[r2SCAN] Li₂K₂SeS (P4mm): Vzz at the Li nucleus = 0.066 ×10²¹ V/m², EFG asymmetry parameter η at the Li site = 0.93, abs(CQ) for Li = 0.064 MHz, position of the highest-frequency peak in the lithium NQR spectrum = 0.036 MHz, Vzz at the Se nucleus = 2.88 ×10²¹ V/m², EFG asymmetry parameter η at the Se site = 0.00
[r2SCAN] Co₆ZrGe₆ (P6/mmm): Vzz at the Zr nucleus = -6.48 ×10²¹ V/m², EFG asymmetry parameter η at the Zr site = 0.00, abs(CQ) for Zr = 27.6 MHz, position of the highest-frequency peak in the zirconium NQR spectrum = 8.28 MHz, Vzz at the Co nucleus = -1.08 ×10²¹ V/m², EFG asymmetry parameter η at the Co site = 0.90
[r2SCAN+U] Ti₂TlF₇ (Cmmm): Vzz at the Tl nucleus = -6.13 ×10²¹ V/m², EFG asymmetry parameter η at the Tl site = 0.87, Vzz at the Ti nucleus = 7.28 ×10²¹ V/m², EFG asymmetry parameter η at the Ti site = 0.10, abs(CQ) for Ti = 43.5 MHz, position of the highest-frequency peak in the titanium NQR spectrum = 9.31 MHz
[r2SCAN+rVV10] C₆H₆N₂OS₂ (P2₁): Vzz at the O nucleus = 9.57 ×10²¹ V/m², EFG asymmetry parameter η at the O site = 0.98, abs(CQ) for O = 5.92 MHz, position of the highest-frequency peak in the oxygen NQR spectrum = 1.57 MHz
[r2SCAN] Pd₂Fe₂Zr₂HfAs₄ (Pm): Vzz at the Hf nucleus = -11.7 ×10²¹ V/m², EFG asymmetry parameter η at the Hf site = 0.96, abs(CQ) for Hf = 951 MHz, position of the highest-frequency peak in the hafnium NQR spectrum = 183 MHz
[r2SCAN] CaSbS₃ (Pnma): Vzz at the Ca nucleus = -1.20 ×10²¹ V/m², EFG asymmetry parameter η at the Ca site = 0.09, abs(CQ) for Ca = 1.18 MHz, position of the highest-frequency peak in the calcium NQR spectrum = 0.253 MHz, Vzz at the Sb nucleus = -5.94 ×10²¹ V/m², EFG asymmetry parameter η at the Sb site = 0.03
[r2SCAN] Ga₂AuCu (Imm2): Vzz at the Cu nucleus = 1.59 ×10²¹ V/m², EFG asymmetry parameter η at the Cu site = 0.91, abs(CQ) for Cu = 8.45 MHz, position of the highest-frequency peak in the copper NQR spectrum = 4.77 MHz, Vzz at the Ga nucleus = -6.61 ×10²¹ V/m², EFG asymmetry parameter η at the Ga site = 0.60
[r2SCAN+U+rVV10] MnSrRb₂I₆ (R3̄): Vzz at the I nucleus = 21.0 ×10²¹ V/m², EFG asymmetry parameter η at the I site = 0.05, abs(CQ) for I = 349 MHz, position of the highest-frequency peak in the iodine NQR spectrum = 105 MHz
[r2SCAN+rVV10] NbBaKS₄ (Pnma): Vzz at the K nucleus = 0.72 ×10²¹ V/m², EFG asymmetry parameter η at the K site = 0.44, abs(CQ) for K = 1.04 MHz, position of the highest-frequency peak in the potassium NQR spectrum = 0.538 MHz, Vzz at the Ba nucleus = 7.43 ×10²¹ V/m², EFG asymmetry parameter η at the Ba site = 0.96
[r2SCAN] Cd₃P₂O₈ (P2₁/c): Vzz at the P nucleus = -0.70 ×10²¹ V/m², EFG asymmetry parameter η at the P site = 0.54
[r2SCAN] Ga₅MgSc₄ (P4/mmm): Vzz at the Mg nucleus = -0.42 ×10²¹ V/m², EFG asymmetry parameter η at the Mg site = 0.00, abs(CQ) for Mg = 2.00 MHz, position of the highest-frequency peak in the magnesium NQR spectrum = 0.601 MHz
[r2SCAN+rVV10] La₂NI₂Br (C2/m): Vzz at the N nucleus = 1.82 ×10²¹ V/m², EFG asymmetry parameter η at the N site = 0.21, abs(CQ) for N = 0.898 MHz, position of the highest-frequency peak in the nitrogen NQR spectrum = 0.720 MHz, Vzz at the Br nucleus = 7.40 ×10²¹ V/m², EFG asymmetry parameter η at the Br site = 0.10
[r2SCAN] Ag₂EuSi₂ (I4/mmm): Vzz at the Eu nucleus = 4.98 ×10²¹ V/m², EFG asymmetry parameter η at the Eu site = 0.10, abs(CQ) for Eu = 109 MHz, position of the highest-frequency peak in the europium NQR spectrum = 32.6 MHz, Vzz at the Ag nucleus = -2.41 ×10²¹ V/m², EFG asymmetry parameter η at the Ag site = 0.01
[r2SCAN] HfTiCuAu (P4mm): Vzz at the Hf nucleus = 10.6 ×10²¹ V/m², EFG asymmetry parameter η at the Hf site = 0.00, abs(CQ) for Hf = 866 MHz, position of the highest-frequency peak in the hafnium NQR spectrum = 186 MHz, Vzz at the Ti nucleus = 2.36 ×10²¹ V/m², EFG asymmetry parameter η at the Ti site = 0.00
[r2SCAN] GaPt₃B (R32): Vzz at the Ga nucleus = 7.54 ×10²¹ V/m², EFG asymmetry parameter η at the Ga site = 0.00, abs(CQ) for Ga = 31.2 MHz, position of the highest-frequency peak in the gallium NQR spectrum = 15.6 MHz, EFG asymmetry parameter η at the B site = 0.00
[r2SCAN+rVV10] Sr₂RaAs₂ (P3̄m1): Vzz at the Ra nucleus = 1.33 ×10²¹ V/m², EFG asymmetry parameter η at the Ra site = 0.00, Vzz at the Sr nucleus = 3.62 ×10²¹ V/m², EFG asymmetry parameter η at the Sr site = 0.00, abs(CQ) for Sr = 26.7 MHz, position of the highest-frequency peak in the strontium NQR spectrum = 4.45 MHz